Formula  Symmetry  Method  Remark  Result
La3YPo4  Pm-3m  PET-MAD-S 1.6 (machine-learned potential)  -  unit cell volume (Z = 1) 279.1 Å³
Cu3In  P-3m1  DFT (LDA)  -  unit cell volume (4 atoms) 55.39 Å³; volume per atom 13.85 Å³
NiZn3  I4/mmm  DFT-r2SCAN  -  unit cell volume (8 atoms) 100.9 Å³; volume per atom 12.61 Å³
YLuAgO2  I4mm  DFT-HSE06  -  unit cell volume 178.0 Å³; number of formula units Z 2
Li5Ga2  R-3m  DFT-PBE  -  unit cell volume (hexagonal axes) 331.6 Å³; number of atoms in the cell 21
SiO2  C2/m  DFT-r2SCAN  -  unit cell volume 146.7 Å³; number of atoms in the cell 18
SrBi2O6  P-31m  DFT-PBEsol  -  unit cell volume (9 atoms) 144.2 Å³
Fe3Cd  Pm-3n  MACE-MPA-0 (machine-learned potential)  -  unit cell volume 111.6 Å³; number of formula units Z 2
Ga2AlAs2Sb  P3m1  PET-OMAD-S (machine-learned potential)  -  unit cell volume 296.6 Å³; number of formula units Z 2
SrPbZr2O6  P4/mmm  SevenNet-l3i5 (machine-learned potential)  -  unit cell volume 148.6 Å³; number of formula units Z 1; volume per atom 14.86 Å³
BaRuAsO6  P312  DFT-PBEsol  not the ground state  unit cell volume 127.7 Å³; number of formula units Z 1; volume per atom 14.19 Å³
RbCrPbO4  Pnma  PBE+U  -  unit cell volume 500.1 Å³; number of formula units Z 4; volume per atom 17.86 Å³